DFT results

In₄Zn₃MgCa₂ [P4̄m2] by r²SCAN → CIELAB lightness L* 81, colour parameter a* 1, b* -1, C*ab 1
Au₂Sr₂GeSi [P4mm] by revTPSS → average DOS within approximately ±0.2 eV of the Fermi level 0.555 states/eV per atom
27R-silicon carbide [R3m], uniaxially strained by +2% along [0001] by HSE06 → calculated min. direct gap 4.218 eV [lab value: unstrained SiC (cubic, F-43m): smallest direct gap = 6.0 eV (300 K)]
Cs3RbV2O7 [C2/m] by HSE06 → calculated direct band gap 5.19 eV, calculated Eg (with SOC) 5.08 eV
Al₂GaCo [Cmcm], (010) face by r²SCAN → specific surface energy 1.27 J/m²
BeHgTe₂ [Pna2₁] by r2SCAN + spin-orbit coupling → valence-band spin splitting 0.00 meV, k-linear spin-splitting coefficient of the valence band 0.07 eV Å, spin splitting of the conduction band 0.00 meV, spin-splitting parameter α of the conduction band 0.26 eV Å
PdLaGeSi₂ [I4mm] by r²SCAN → formation enthalpy -0.70 eV per atom
Co₃TaTi₂ [P4/mmm] by r²SCAN (remark: metallic, and in good metals electrons carry most of the heat) → bulk/shear modulus ratio 2.06, compressional wave velocity 5.67 km/s, transverse wave speed cT 3.08 km/s, mean sound velocity vm 3.43 km/s, θ_Debye 427 K, glass limit of κ_lat 1.1 W/mK